Computed values

Calculations on H6HfTe3Ti2 (space group Cm, No. 8) with PET-MAD-S 1.6 (machine-learned potential) yield a volume of 13.1 Å³ per atom.
Calculations on francium aluminum sulfide (FrAl5S8) (space group C2/m, No. 12) with r²SCAN yield a volume of 19.7 Å³ per atom.